DFT results

crystal, symmetry, system, functional, remark, result
RbLiTcBr6, "P-31c, no. 163", -, r2SCAN+rVV10, -, E_form -1.1 eV/atom
La4AuGeN, "Cmcm, no. 63", -, r2SCAN, -, imaginary dielectric function ε2 (interband only) at 3 eV 10; imaginary dielectric function ε2 (interband only) at 5 eV 6.5
"crystalline NbWC2/Al2O3, with 7 interfacial O atoms per nm²", -, -, r2SCAN, a learned potential made the glass, work function Φ of the detached electrode 5.400 eV
In2GaNSb2, "P3m1, no. 156", under biaxial strain of -1.5% in the (11-20) plane, LDA, -, volume per atom 25 Å³ per atom
LaAsTe, "Pnma, no. 62", (210) face, r2SCAN+rVV10, -, surface formation energy 0.8 J m-2
Cs2LiY(BH4)6, Fm-3, holes, HSE06 + spin-orbit coupling, -, thermopower at 900 K for a doping level of 1e+18 cm⁻³ 816 uV/K; thermopower at 900 K for a doping level of 1e+19 cm⁻³ 617 uV/K; thermopower at 900 K for a doping level of 1e+20 cm⁻³ 419 uV/K; thermopower at 900 K for a doping level of 1e+21 cm⁻³ 227 uV/K
C15 ZrFe2, "Fd-3m, no. 227", -, PBEsol, -, electron-phonon resistivity at 300 K 26 μΩ·cm
a-SiO2, -, "point defect O(i), averaged over sites, EF = E_VBM, relative to O2 molecules", HSE06, this method failed its lab check; a learned potential made the glass; HSE06 spreads holes too much in silica, formation energy E^f[X^q] at q = +1 0.17 eV; formation energy E^f[X^q] at q = 0 1.21 eV; formation energy E^f[X^q] at q = -1 5.39 eV; formation energy E^f[X^q] at q = -2 9.94 eV